DFT results

TiRh$_{2}$Al (space group No. 225) was studied in r²SCAN, where its conventional cell volume equals 224.4 Å³ and its number of formula units Z equals 4.